SrBi2O6 (space group P-31m)
functional: r2SCAN+U
formation energy: -1.6 eV per atom

Sr2CaNSb (space group P4/mmm)
functional: DFT (PBEsol)
formation energy: -1.0 eV per atom

Mn3ClF (space group P3m1)
functional: DFT (r2SCAN)
formation energy: -1.1 eV per atom

CsAlI4 (space group P63mc)
functional: r2SCAN+rVV10
formation energy: -1.1 eV per atom